First-principles data

Q: What does SCAN give for normal spinel magnesium indate?
A: The volume of the unit cell (Z = 8) is 712.8 Å³ and the volume per atom is 12.73 Å³.

Task: estimate the TM result for Zr₆In₄AlGa (I4/mmm, tetragonal).
Answer: cell volume V (24 atoms) 493.3 Å³ and volume per atom 20.55 Å³